| Crystal | Symmetry | Method | Frequency of the highest phonon mode [cm^-1] | Average phonon wavenumber [cm^-1] | Debye temp. (from avg. phonon frequency) [K] | Largest gap in the vibrational density of states (VDOS) [cm^-1] | Zero-point energy [meV atom⁻¹] | c<sub>V</sub>(298 K) [kJ/(kg K)] |
|---|---|---|---|---|---|---|---|---|
| YHg | Pm-3m | r2SCAN | 153 | 84 | 161 | 0 | 15.6 | 0.169 |